| formula | space group | theory | hole polaron level depth (ε_pol − E_VBM) [eV] | hole self-trapping energy [eV] |
|---|---|---|---|---|
| K2HfF6 (potassium fluorohafnate) | C2/c, #15 | r2SCAN | 4.44 | 1.832 |